[hybrid DFT (HSE06)] rhombohedral CuGaY4Zn2 (R-3m), (11-20) surface plane, 12.4 Å thick film: calculated energy gap = 0.00 eV
[DFT (r2SCAN)] trigonal B12InSbTi7 (P3m1): area-averaged γ of the equilibrium crystal shape (ECS) = 0.41 J/m2, fraction of the Wulff shape covered by the predominant {hkl} family = 91 %, equilibrium morphology flatness = 19.54, Wulff shape elongation = 1, Wulff shape sphericity Ψ = 0.31